Simulation summary

According to hybrid DFT (HSE06), C₂Hf₄Si in Cmcm has a unit-cell volume (Z = 4) of 432.8 Å³. At the hybrid DFT (HSE06) level, kagome-staircase nickel orthovanadate shows a conventional cell volume of 555.7 Å³, a number of formula units Z of 4 and a volume per atom of 10.69 Å³. At the DFT (PBE) level, Al₂Ga₃In₃N₈ in Cm shows a conventional cell volume of 416.5 Å³ and a number of atoms in the cell of 32. At the rVV10 level, HfSnS2Se2 in Cm shows a unit cell volume of 303.6 Å³, a number of atoms in the cell of 12 and a volume per atom of 25.30 Å³. At the DFT (r2SCAN) level, P₄Ta in P4/mmm shows a unit-cell volume of 83.28 Å³ and a number of atoms in the cell of 5. According to r2SCAN+rVV10, GdSBr in Pmmn has a volume of the conventional unit cell of 178.1 Å³ and a number of formula units Z of 2. At the PBE+D3(BJ) level, Mo₂S₃Se in P3m1 shows a conventional cell volume of 107.0 Å³, a number of atoms in the cell of 6 and a volume per atom of 17.84 Å³. According to PET-OMAD-S (machine-learned potential), Al₃NPSb in Cm has a unit cell volume of 220.0 Å³ and a number of formula units Z of 2. According to DFT (LDA), CaSi₂Zn₂ in I4/mmm has a unit cell volume of 170.3 Å³ and a number of atoms in the cell of 10. According to DFT (LDA), Li₂SnF₆ (lithium hexafluorostannate) in P3̄1m has a cell volume of 91.28 Å³, a number of formula units Z of 1 and a volume per atom of 10.14 Å³. At the MACE-MPA-0 (machine-learned potential) level, Mn2CuCoGe2 in P-6m2 shows a volume of the unit cell (Z = 1) of 79.26 Å³. According to rev-vdW-DF2, NbPtPd4 in P2/m has a volume of the unit cell of 92.48 Å³, a number of formula units Z of 1 and a volume per atom of 15.41 Å³. According to DFT (r2SCAN), RbAs2F7 in C2 has a unit cell volume of 331.6 Å³, a number of formula units Z of 2 and a volume per atom of 16.58 Å³. According to r2SCAN+D3(BJ), WSnS4 in Pmmn has a conventional cell volume of 250.2 Å³, a number of atoms in the cell of 12 and a volume per atom of 20.85 Å³. According to DFT (LDA), SiP (silicon monophosphide) in I4mm has a unit cell volume (4 atoms) of 62.02 Å³. At the DFT (r2SCAN) level, Co₂Se₆Ta₉ in P6̄2m shows a unit cell volume (17 atoms) of 323.5 Å³ and a volume per atom of 19.03 Å³. At the DFT (r2SCAN) level, Hf₂Zr₁₃ in P1̄ shows a unit cell volume of 347.4 Å³, a number of formula units Z of 1 and a volume per atom of 23.16 Å³. According to DFT (r2SCAN), F₂FeO₃Ru in P1̄ has a unit cell volume of 153.3 Å³ and a number of formula units Z of 2. According to DFT (r2SCAN), Ag₂Li₃Mg₃Na₄Te₈ in P1 has a conventional cell volume (20 atoms) of 558.4 Å³. According to MEAM (force field), CoNi in Pm3̄m has a unit cell volume of 22.09 Å³ and a number of atoms in the cell of 2. At the DFT (r2SCAN) level, BaCoCuIr in Cm shows a conventional cell volume of 174.4 Å³ and a number of formula units Z of 2. At the DFT (r2SCAN) level, Ca₂Te₃Zn in P6₃22 shows a volume of the conventional unit cell (Z = 2) of 360.2 Å³. According to MACE-MPA-0 (machine-learned potential), GaOSe₂Y in P4/nmm has a volume of the conventional unit cell (Z = 2) of 197.6 Å³. At the GFN1-xTB (tight binding) level, MoS₃SeW in Cm (remark: doubtful: it relaxed to a cell whose proportions differ from the given one's by over 8%) shows a unit cell volume of 211.2 Å³ and a number of formula units Z of 2. At the SevenNet-0 (machine-learned potential) level, IrRu₂Sc₃ in P4/mmm shows a volume of the conventional unit cell (6 atoms) of 99.94 Å³ and a volume per atom of 16.66 Å³. At the DFT (r2SCAN) level, Ag₃Hf₂₀PbSn₁₂ in P3̄1m shows a unit cell volume of 761.0 Å³ and a number of formula units Z of 1. According to DFT (r2SCAN), Co₃Ga₂Gd in P6/mmm has a cell volume (18 atoms) of 269.1 Å³ and a volume per atom of 14.95 Å³. At the r2SCAN+D3(BJ) level, antifluorite rubidium(I) oxide shows a volume of the conventional unit cell (Z = 4) of 302.0 Å³. According to r2SCAN+rVV10, InNSZn in Pmn2₁ has a unit cell volume of 137.9 Å³, a number of atoms in the cell of 8 and a volume per atom of 17.24 Å³. At the GFN1-xTB (tight binding) level, PtS₂ (platinum disulphide) in P3̄m1 shows a cell volume (Z = 1) of 48.41 Å³. At the PET-MAD-S 1.6 (machine-learned potential) level, Nb₃V in Fm3̄m shows a unit cell volume of 273.7 Å³ and a number of formula units Z of 4. At the SG4 level, Rb₂Te (dirubidium telluride) in P4/nmm shows a volume of the conventional unit cell of 278.0 Å³, a number of formula units Z of 2 and a volume per atom of 46.34 Å³.